Formula  Symmetry  System  Method  Remark  Result
NbGaGe  Cmcm  -  r²SCAN  -  enthalpy of formation -0.35 eV/atom
Ba$_{2}$SrGe$_{6}$  Immm  -  r²SCAN  -  closest Ge–Ge contact distance 2.42 Å; shortest Sr–Ge bond length 3.32 Å; shortest Ba–Ge bond length 3.37 Å
BaSc$_{4}$Si$_{5}$O$_{17}$ (100) surface  P2$_{1}$/m  terminated by 2 O over Sc$_{2}$O$_{7}$, from the bulk band edges  r²SCAN  -  surface ionization potential 7.31 eV
niobium tetrachloride (NbCl$_{4}$)  C2/m  at 300 K  r2SCAN+rVV10  -  phononic part of the thermal conductivity for heat flow along the crystallographic a axis 0.80 W m⁻¹ K⁻¹; κ$_{ph}$ ∥ b 6.6 W m⁻¹ K⁻¹; κ$_{L}$ along c 0.85 W m⁻¹ K⁻¹
Lu3CuO6  P-1  -  r²SCAN  -  Lu root mean square displacement (1D RMSD) at 0 K 0.030 Å; Cu root mean square displacement (1D RMSD) at 0 K 0.035 Å; O root mean square displacement (1D RMSD) at 0 K 0.053 Å
MgAu2Zn2Ga2  C2/m  -  r²SCAN  -  average Mg Bader charge 1.63 e; average Au Bader charge -1.39 e; average Zn Bader charge 0.39 e; average Ga Bader charge 0.18 e
C$_{12}$H$_{16}$OSe$_{2}$  P-1  -  r2SCAN+rVV10 shifted to the HSE06 gap  -  n at 589 nm along the indicatrix axis 35° from the crystallographic c axis 1.76; refractive index at 589 nm for light polarized at 55° to b 1.86; refractive index at 589 nm in a direction 42° from the a axis 2.01
Na$_{3}$Eu$_{3}$GaSb$_{4}$  P6$_{3}$mc  -  r2SCAN+rVV10  -  magnetic moment 1.91 μB/atom
CeZn$_{5}$  P6/mmm  -  r²SCAN  -  mass density 7.41 g/cc
NaCuTiO3  Pnma  -  r2SCAN + SOC  -  spin-splitting energy ΔE (VB) 0.00 meV; k-linear spin-splitting coefficient of the valence band 0.00 eV Å; conduction-band spin splitting 0.00 meV; conduction-band spin-splitting coefficient α 0.00 eV Å
amorphous LaAlO3  -  Ga on La's site, mean over sites  HSE  this method failed its lab check; a learned potential made the glass  transition level ε(0/1-) measured from the VBM 4.24 eV; transition level ε(0/1-) measured down from the CBM 1.02 eV; transition level ε(1-/2-) measured from the VBM 3.54 eV; transition level ε(1-/2-) measured down from the CBM 1.73 eV; transition level ε(0/2-) measured from the VBM 3.89 eV; transition level ε(0/2-) measured down from the CBM 1.37 eV
Li$_{2}$ScZr$_{4}$Se$_{8}$ (11-1) surface  C2/m  -  r²SCAN  -  γ$_{surf}$ 0.47 J m-2
Pb$_{0.943}$Cd$_{0.057}$Se  Fm-3m  random solid solution  r2SCAN+rVV10  -  V/N 28.6 A^3/atom
Y$_{2}$MnTe$_{4}$  Fd-3m  at 300 K  r2SCAN+rVV10  -  κ$_{L}$ 2.9 W m⁻¹ K⁻¹; isotope-pure lattice thermal conductivity (LTC) 2.9 W m⁻¹ K⁻¹; lattice thermal conductivity at a grain size of 100 nm 1.6 W m⁻¹ K⁻¹; lattice thermal diffusivity 2.5 mm²/s; C$_{V}$ 1.18 MJ/(m³ K); heat-capacity-weighted mean anharmonic linewidth relative to frequency (%) 1.3
TbNiIrAs$_{2}$  P4/nmm  -  r²SCAN  4f moments left out  magnetic moment 0.00 μB/atom
Zr$_{2}$PdAu$_{3}$  P4mm  -  r²SCAN  -  bandgap calculated with spin–orbit coupling (SOC) 0.00 eV